* TaRu7 (space group P-6m2): r2SCAN maximum phonon wavenumber 253 cm⁻¹, average phonon wavenumber 176 cm⁻¹, equivalent Debye temperature for the first phonon frequency moment 337 K, widest phononic band gap 0 cm⁻¹, zero-point energy 32.7 meV atom⁻¹, gravimetric heat capacity at constant volume (298 K) 0.211 J/g·K
* NiV2Te2O10 (space group P-1): r2SCAN+U maximum phonon wavenumber 938 cm⁻¹, highest longitudinal-optic mode frequency at the Brillouin zone centre 938 cm⁻¹, average phonon wavenumber 383 cm⁻¹, equivalent Debye temperature for the first phonon frequency moment 734 K, widest phononic band gap 8 cm⁻¹, zero-point energy 71.2 meV atom⁻¹